First-principles data

Cs2CrS3 [Cmce]; r2SCAN+rVV10; cell volume V (48 atoms) 1561 Å³; volume per atom 32.52 Å³
Ga12TeSe5S4 [P2/m]; MACE-MPA-0 (machine-learned potential); cell volume V 474.6 Å³; number of formula units Z 1
TiNbSi4 [F222]; DFT (r2SCAN); cell volume V 343.0 Å³; number of atoms in the cell 24
VRuCoPd [Pmmm]; DFT (PBEsol); cell volume V (Z = 1) 50.17 Å³
CsSnTeS2 [P1]; DFT (PBEsol); cell volume V 353.6 Å³; number of formula units Z 2; volume per atom 35.36 Å³
Li2PbNiO4 [P4122]; r2SCAN+U; cell volume V 329.3 Å³; number of formula units Z 4
Cd2SeTe [P3m1]; DFT (r2SCAN); cell volume V (4 atoms) 127.2 Å³; volume per atom 31.79 Å³
Mo2H [P-31m]; DFT (PBEsol); cell volume V (9 atoms) 99.00 Å³
Mg2Nb2O7 [C2/m]; DFT (PBEsol); cell volume V 296.4 Å³; number of formula units Z 2; volume per atom 13.47 Å³
Hf4NiGaN2 [P-6m2]; PET-OMat-S (machine-learned potential); cell volume V (8 atoms) 119.8 Å³
Ba4Ti3Se10 [I4/mmm]; SevenNet-l3i5 (machine-learned potential); cell volume V 943.1 Å³; number of formula units Z 2; volume per atom 27.74 Å³
Th2Ti2O7 [Fd-3m]; r2SCAN+U; cell volume V 1160 Å³; number of atoms in the cell 88